formula	symmetry	theory	average volume per atom [A^3/atom]
Mg5S3Se2	Immm	PET-OMat-S (machine-learned potential)	19.0